GeTa [F-43m]
functional: PBEsol
mean atomic volume: 24.1 Å^3/atom